DFT results

Y₆ZnAg (I4/mmm); DFT (PBEsol); cell volume (16 atoms) 430.2 Å³; volume per atom 26.89 Å³
Ba₃Sc₂MoO₉ (P-3m1); DFT (r2SCAN); cell volume 209.4 Å³; number of formula units Z 1
Na₃ErBr₆ (P2₁/c); r²SCAN+rVV10; cell volume 566.0 Å³; number of formula units Z 2
Sr8Cu3In4N5 (Immm); DFT (r2SCAN); cell volume (40 atoms) 896.8 Å³
La4GeP2Se (Imma); PET-OMat-S (machine-learned potential); cell volume 914.9 Å³; number of atoms in the cell 32; volume per atom 28.59 Å³
Ca₂NiSi₃ (P-62m); PET-OMat-S (machine-learned potential); cell volume (18 atoms) 356.1 Å³
Ag₂TeS₂Se (Cmc2₁); DFT (PBEsol); cell volume 610.2 Å³; number of atoms in the cell 24
AgCuFeF6 (C2); DFT (r2SCAN); cell volume 245.9 Å³; number of formula units Z 2; volume per atom 13.66 Å³
Cs₂AcLaSeS₃ (Pm); DFT (PBEsol); cell volume 268.1 Å³; number of atoms in the cell 8
CaV₂O₅ (Pmmn); r²SCAN+U; cell volume (Z = 2) 200.0 Å³
Nb5Ge3C (P63/mcm); DFT (r2SCAN); cell volume (18 atoms) 275.8 Å³
Cu₄O(AsO₄)₂ (P2₁/c); DFT (r2SCAN); cell volume 703.2 Å³; number of atoms in the cell 60
TaVO₅ (Pnma); DFT (r2SCAN); cell volume (28 atoms) 460.6 Å³
ilmenite-type ZnSiO₃ (R-3); PBE+D3(BJ); cell volume (hexagonal axes, Z = 6) 275.5 Å³; volume per atom 9.183 Å³
InNbP₂O₈ (C2/m); DFT (r2SCAN); cell volume (24 atoms) 375.0 Å³; volume per atom 15.63 Å³
cubic perovskite TlMnCl3 (Pm-3m); PET-OMat-S (machine-learned potential); cell volume (Z = 1) 130.2 Å³
Ag₂HgGeSe₄ (I-42m); r²SCAN+rVV10; cell volume (16 atoms) 417.9 Å³
Cs₂PdO₂ (I4/mmm); r²SCAN+rVV10; cell volume 266.1 Å³; number of formula units Z 2
Ga₂O₃ (P6₃/mmc); DFT (r2SCAN); cell volume (10 atoms) 101.9 Å³; volume per atom 10.19 Å³
Zr₂NbRu₃Si₃ (Amm2); DFT (LDA); cell volume (Z = 2) 270.4 Å³
ordered Hf₀.₅Ti₀.₅S₂ (P2/m); MACE-MPA-0+D3(BJ) (machine-learned potential); cell volume (6 atoms) 121.5 Å³
RbCdInI₅Br (P1); hybrid DFT (HSE06); cell volume 404.3 Å³; number of formula units Z 1; volume per atom 44.92 Å³
Ta₅Mo₃ (P4/mmm); hybrid DFT (HSE06); cell volume (8 atoms) 135.4 Å³
2H-GaS; PBE+D3(BJ); cell volume (Z = 4) 174.1 Å³
BiSb₃O₂Se₄ (Cm); DFT (r2SCAN); cell volume (20 atoms) 482.7 Å³
Na2TlPuF6 (R3); DFT (r2SCAN); cell volume (hexagonal axes) 495.6 Å³; number of formula units Z 3
TiO₂ (Fd-3m); DFT (LDA); cell volume (Z = 8) 567.7 Å³
NiZrS₂ (P3m1); DFT (r2SCAN); cell volume 67.96 Å³; number of formula units Z 1
InPS₄ (I-4); DFT (PBE); cell volume 312.8 Å³; number of formula units Z 2
InCuO (Cmme); DFT (r2SCAN); cell volume (Z = 4) 213.4 Å³
Ni₂ScSbO₆ (R3); r²SCAN+U; cell volume (hexagonal axes, Z = 3) 326.1 Å³
RbCrCl₃ (Cmcm); hybrid DFT (HSE06); cell volume 557.2 Å³; number of atoms in the cell 20